Calculated properties

## hexagonal MoP, (10$\bar{1}$0)-plane biaxial strain: +4.5%, cell clamped out of plane
PBEsol results
electrical resistivity at 300 K: 15.5 μΩ cm

## V (Im-3m)
r2SCAN results
remark: doubtful
electrical resistivity at 300 K: 32.8 μΩ cm
experiment: resistivity = 19.9 μΩ cm (295 K, ideal, residual resistivity subtracted)

## orthorhombic NbMoN$_2$ (Pmm2)
r2SCAN results
electrical resistivity at 300 K: 21.1 μΩ cm

## NaCa2Pd2 (Immm)
r2SCAN results
electrical resistivity at 300 K: 7.3 μΩ cm

## Cu (Fm-3m), +3% uniaxial strain along [111], other dimensions held
PBEsol results
electrical resistivity at 300 K: 1.8 μΩ cm
experiment: unstrained Cu (fcc, Fm-3m): resistivity = 1.7 μΩ cm (298 K)

## tetragonal RbCu$_2$S$_2$ (I4/mmm)
PBEsol results
electrical resistivity at 300 K: 43.8 μΩ cm

## orthorhombic SrSi (Cmcm), at the lattice parameters of CaSi
PBEsol results
electrical resistivity at 300 K: 35.9 μΩ cm

## LiLa2Sn4 (Amm2)
r2SCAN results
electrical resistivity at 300 K: 37.9 μΩ cm

## cubic LiNiZnSi (F$\bar{4}$3m)
r2SCAN results
electrical resistivity at 300 K: 8.1 μΩ cm

## rock-salt YSe (Fm$\bar{3}$m), -1% equibiaxial strain in (001)
r2SCAN results
electrical resistivity at 300 K: 39.5 μΩ cm

## orthorhombic TaW$_2$MoC$_4$ (Pmm2)
PBEsol results
electrical resistivity at 300 K: 18.7 μΩ cm

## Ta2Si (I4/mcm), +1% biaxial strain in the (110) plane
PBEsol results
electrical resistivity at 300 K: 38.3 μΩ cm
experiment: unstrained Ta2Si (C16, I4/mcm): resistivity = 124 μΩ cm